Task: estimate the r²SCAN + spin-orbit coupling result for electrons in SrF4 (C2/m) (remark: The electrons are so heavy that they may hop rather than move in bands, which the calculation assumes).
Answer: (S²σ/τ)_max at T = 300 K 28 ×10¹⁰ W/(m K² s), (S²σ/τ)_max at T = 600 K 21 ×10¹⁰ W/(m K² s) and (S²σ/τ)_max at T = 900 K 16 ×10¹⁰ W/(m K² s)

Task: estimate the HSE06 + spin-orbit coupling result for holes in ordered Sn<sub>0.25</sub>Ge<sub>0.75</sub>Te (#31).
Answer: peak thermoelectric power factor per relaxation time at 300 K for a thermopower magnitude of 100 μV/K or more 16 ×10¹⁰ W/(m K² s)

Task: estimate the HSE06 + spin-orbit coupling result for electron transport in moganite (SiO<sub>2</sub>).
Answer: (S²σ/τ)_max at T = 300 K 2.9 ×10¹⁰ W/(m K² s), (S²σ/τ)_max at T = 600 K 8.3 ×10¹⁰ W/(m K² s) and (S²σ/τ)_max at T = 900 K 15 ×10¹⁰ W/(m K² s)

Task: estimate the r²SCAN + spin-orbit coupling result for holes in PbO (#62).
Answer: peak thermoelectric power factor per relaxation time at 300 K for a thermopower magnitude of 100 μV/K or more 6.3 ×10¹⁰ W/(m K² s)

Q: What does r²SCAN + spin-orbit coupling give for holes in BaZn(SeO4)2 (R-3) (remark: The holes are so heavy that they may hop rather than move in bands, which the calculation assumes)?
A: The (S²σ/τ)_max at T = 300 K is 22 ×10¹⁰ W/(m K² s), the (S²σ/τ)_max at T = 600 K is 23 ×10¹⁰ W/(m K² s) and the (S²σ/τ)_max at T = 900 K is 22 ×10¹⁰ W/(m K² s).

Task: estimate the HSE06 + spin-orbit coupling result for holes in kesterite Ag<sub>2</sub>ZnSnTe<sub>4</sub>.
Answer: (S²σ/τ)_max at T = 300 K 5.1 ×10¹⁰ W/(m K² s), (S²σ/τ)_max at T = 600 K 16 ×10¹⁰ W/(m K² s) and (S²σ/τ)_max at T = 900 K 30 ×10¹⁰ W/(m K² s)

Task: estimate the HSE06 + spin-orbit coupling result for electron transport in AgBiO<sub>2</sub> (#11).
Answer: peak thermoelectric power factor per relaxation time at 300 K for a thermopower magnitude of 100 μV/K or more 2.9 ×10¹⁰ W/(m K² s), peak thermoelectric power factor per relaxation time at 600 K for a thermopower magnitude of 100 μV/K or more 7.9 ×10¹⁰ W/(m K² s) and peak thermoelectric power factor per relaxation time at 900 K for a thermopower magnitude of 100 μV/K or more 19 ×10¹⁰ W/(m K² s)

Q: What does HSE06 + spin-orbit coupling give for holes in Y3BiO3 (C2/m)?
A: The (S²σ/τ)_max at T = 300 K is 20 ×10¹⁰ W/(m K² s), the (S²σ/τ)_max at T = 600 K is 44 ×10¹⁰ W/(m K² s) and the (S²σ/τ)_max at T = 900 K is 66 ×10¹⁰ W/(m K² s).

Q: What does r²SCAN + spin-orbit coupling give for holes in MgAl<sub>2</sub>H<sub>8</sub> (#164)?
A: The (S²σ/τ)_max at T = 300 K is 32 ×10¹⁰ W/(m K² s), the (S²σ/τ)_max at T = 600 K is 71 ×10¹⁰ W/(m K² s) and the (S²σ/τ)_max at T = 900 K is 85 ×10¹⁰ W/(m K² s).

Task: estimate the HSE06 + spin-orbit coupling result for electrons in SrSn3Te4 (P4/mmm).
Answer: peak thermoelectric power factor per relaxation time at 300 K for a thermopower magnitude of 100 μV/K or more 2.4 ×10¹⁰ W/(m K² s)

Q: What does r²SCAN + spin-orbit coupling give for electron transport in Sr<sub>2</sub>CaMgSe<sub>4</sub> (#10)?
A: The peak thermoelectric power factor per relaxation time at 300 K for a thermopower magnitude of 100 μV/K or more is 8.9 ×10¹⁰ W/(m K² s).

Q: What does HSE06 + spin-orbit coupling give for holes in NaBaP (#189)?
A: The peak thermoelectric power factor per relaxation time at 300 K for a thermopower magnitude of 100 μV/K or more is 3.4 ×10¹⁰ W/(m K² s).

Task: estimate the r²SCAN + spin-orbit coupling result for holes in NdZnSbO (P4/nmm) (remark: The undoped crystal's own electrons and holes change the coefficient by 10 μV/K or more up to 10¹⁸ per cm³ at 300 K, up to 10¹⁹ at 600 K and up to 10²⁰ at 900 K, and the second set's often at heavier doping and lower temperature too. Those values, of which some even have their sign reversed, hang on the gap, and on giving electrons and holes the same relaxation time. r2SCAN usually makes a gap too narrow. In the DFT code and without spin-orbit coupling, HSE06 gives these bands a gap of 0.83 eV).
Answer: (S²σ/τ)_max at T = 300 K 12 ×10¹⁰ W/(m K² s), (S²σ/τ)_max at T = 600 K 37 ×10¹⁰ W/(m K² s) and (S²σ/τ)_max at T = 900 K 63 ×10¹⁰ W/(m K² s)

Task: estimate the r²SCAN + spin-orbit coupling result for electron transport in RbBS<sub>2</sub> (#167).
Answer: (S²σ/τ)_max at T = 300 K 12 ×10¹⁰ W/(m K² s), (S²σ/τ)_max at T = 600 K 15 ×10¹⁰ W/(m K² s) and (S²σ/τ)_max at T = 900 K 15 ×10¹⁰ W/(m K² s)

Q: What does r²SCAN + spin-orbit coupling give for electron transport in TlHCO<sub>2</sub> (#52)?
A: The (S²σ/τ)_max at T = 300 K is 6.4 ×10¹⁰ W/(m K² s), the (S²σ/τ)_max at T = 600 K is 16 ×10¹⁰ W/(m K² s) and the (S²σ/τ)_max at T = 900 K is 24 ×10¹⁰ W/(m K² s).

Q: What does r²SCAN + spin-orbit coupling give for electron transport in CaGaTaO<sub>5</sub> (#15)?
A: The peak thermoelectric power factor per relaxation time at 300 K for a thermopower magnitude of 100 μV/K or more is 4.4 ×10¹⁰ W/(m K² s).

Q: What does HSE06 + spin-orbit coupling give for electron transport in MgTe (#160)?
A: The (S²σ/τ)_max at T = 600 K is 39 ×10¹⁰ W/(m K² s) and the (S²σ/τ)_max at T = 900 K is 73 ×10¹⁰ W/(m K² s).

Task: estimate the HSE06 + spin-orbit coupling result for electron transport in ZnGa<sub>2</sub>Te<sub>3</sub>S (#1).
Answer: (S²σ/τ)_max at T = 300 K 6.6 ×10¹⁰ W/(m K² s), (S²σ/τ)_max at T = 600 K 24 ×10¹⁰ W/(m K² s) and (S²σ/τ)_max at T = 900 K 44 ×10¹⁰ W/(m K² s)

Task: estimate the HSE06 + spin-orbit coupling result for electrons in Ba2MgBi2 (Cmc21).
Answer: peak thermoelectric power factor per relaxation time at 300 K for a thermopower magnitude of 100 μV/K or more 3.3 ×10¹⁰ W/(m K² s)

Q: What does HSE06 + spin-orbit coupling give for holes in SrGa2S4 (Cccm)?
A: The (S²σ/τ)_max at T = 300 K is 18 ×10¹⁰ W/(m K² s), the (S²σ/τ)_max at T = 600 K is 36 ×10¹⁰ W/(m K² s) and the (S²σ/τ)_max at T = 900 K is 50 ×10¹⁰ W/(m K² s).

Q: What does HSE06 + spin-orbit coupling give for holes in La2HfN2S2 (I4/mmm)?
A: The (S²σ/τ)_max at T = 300 K is 6.0 ×10¹⁰ W/(m K² s), the (S²σ/τ)_max at T = 600 K is 13 ×10¹⁰ W/(m K² s) and the (S²σ/τ)_max at T = 900 K is 23 ×10¹⁰ W/(m K² s).

Q: What does HSE06 + spin-orbit coupling give for electron transport in SrCaMgP<sub>2</sub> (#36)?
A: The peak thermoelectric power factor per relaxation time at 600 K for a thermopower magnitude of 100 μV/K or more is 10 ×10¹⁰ W/(m K² s) and the peak thermoelectric power factor per relaxation time at 900 K for a thermopower magnitude of 100 μV/K or more is 22 ×10¹⁰ W/(m K² s).

Task: estimate the HSE06 + spin-orbit coupling result for electron transport in NaPd<sub>3</sub>Si<sub>2</sub> (#44).
Answer: (S²σ/τ)_max at T = 300 K 1.4 ×10¹⁰ W/(m K² s), (S²σ/τ)_max at T = 600 K 3.9 ×10¹⁰ W/(m K² s) and (S²σ/τ)_max at T = 900 K 5.6 ×10¹⁰ W/(m K² s)

Task: estimate the r²SCAN + spin-orbit coupling result for electron transport in Cu<sub>2</sub>BeSnS<sub>4</sub> (#121) (remark: The undoped crystal's own electrons and holes change the coefficient by 10 μV/K or more up to 10¹⁸ per cm³ at 600 K and up to 10¹⁹ at 900 K, and the second set's often at heavier doping and lower temperature too. Those values hang on the gap, and on giving electrons and holes the same relaxation time. r2SCAN usually makes a gap too narrow. HSE06 gives these bands a gap of 1.16 eV).
Answer: peak thermoelectric power factor per relaxation time at 300 K for a thermopower magnitude of 100 μV/K or more 6.3 ×10¹⁰ W/(m K² s)

Task: estimate the r²SCAN + spin-orbit coupling result for electron transport in ordered Ba<sub>0.75</sub>Sr<sub>0.25</sub>S (#65).
Answer: (S²σ/τ)_max at T = 300 K 10 ×10¹⁰ W/(m K² s), (S²σ/τ)_max at T = 600 K 29 ×10¹⁰ W/(m K² s) and (S²σ/τ)_max at T = 900 K 53 ×10¹⁰ W/(m K² s)

Q: What does HSE06 + spin-orbit coupling give for holes in ordered Ga<sub>0.75</sub>Al<sub>0.25</sub>Sb (#215)?
A: The peak thermoelectric power factor per relaxation time at 600 K for a thermopower magnitude of 100 μV/K or more is 14 ×10¹⁰ W/(m K² s) and the peak thermoelectric power factor per relaxation time at 900 K for a thermopower magnitude of 100 μV/K or more is 29 ×10¹⁰ W/(m K² s).

Task: estimate the r²SCAN + spin-orbit coupling result for electrons in BaAs2 (Pc) (remark: The undoped crystal's own electrons and holes change the coefficient by 10 μV/K or more up to 10¹⁸ per cm³ at 600 K and up to 10¹⁹ at 900 K, and the second set's often at heavier doping and lower temperature too. Those values hang on the gap, and on giving electrons and holes the same relaxation time. r2SCAN usually makes a gap too narrow. HSE06 gives these bands a gap of 0.82 eV).
Answer: (S²σ/τ)_max at T = 300 K 5.8 ×10¹⁰ W/(m K² s), (S²σ/τ)_max at T = 600 K 15 ×10¹⁰ W/(m K² s) and (S²σ/τ)_max at T = 900 K 22 ×10¹⁰ W/(m K² s)

Task: estimate the hybrid DFT (HSE06) result for holes in Dy<sub>2</sub>O<sub>3</sub> (#164).
Answer: (S²σ/τ)_max at T = 300 K 14 ×10¹⁰ W/(m K² s), (S²σ/τ)_max at T = 600 K 40 ×10¹⁰ W/(m K² s) and (S²σ/τ)_max at T = 900 K 64 ×10¹⁰ W/(m K² s)

Task: estimate the HSE06 + spin-orbit coupling result for holes in Ag<sub>2</sub>GeTe<sub>3</sub> (#9).
Answer: (S²σ/τ)_max at T = 300 K 4.9 ×10¹⁰ W/(m K² s), (S²σ/τ)_max at T = 600 K 16 ×10¹⁰ W/(m K² s) and (S²σ/τ)_max at T = 900 K 27 ×10¹⁰ W/(m K² s)

Q: What does HSE06 + spin-orbit coupling give for holes in BaYAgSe<sub>2</sub>S (#63)?
A: The peak thermoelectric power factor per relaxation time at 300 K for a thermopower magnitude of 100 μV/K or more is 5.2 ×10¹⁰ W/(m K² s) and the peak thermoelectric power factor per relaxation time at 600 K for a thermopower magnitude of 100 μV/K or more is 15 ×10¹⁰ W/(m K² s).

Q: What does r²SCAN + spin-orbit coupling give for electron transport in HfCoAs (#62) (remark: The undoped crystal's own electrons and holes change the coefficient by 10 μV/K or more up to 10²⁰ per cm³ at 300 K, up to 10²¹ at 600 K and up to 10²¹ at 900 K, and the second set's often at heavier doping and lower temperature too. Those values hang on the overlap, and on giving electrons and holes the same relaxation time. r2SCAN can close a real gap. HSE06 gives these bands no gap)?
A: The (S²σ/τ)_max at T = 300 K is 5.3 ×10¹⁰ W/(m K² s), the (S²σ/τ)_max at T = 600 K is 15 ×10¹⁰ W/(m K² s) and the (S²σ/τ)_max at T = 900 K is 19 ×10¹⁰ W/(m K² s).

Q: What does r²SCAN + spin-orbit coupling give for electron transport in CaMg<sub>2</sub>CrN<sub>4</sub> (#31)?
A: The (S²σ/τ)_max at T = 300 K is 19 ×10¹⁰ W/(m K² s), the (S²σ/τ)_max at T = 600 K is 32 ×10¹⁰ W/(m K² s) and the (S²σ/τ)_max at T = 900 K is 36 ×10¹⁰ W/(m K² s).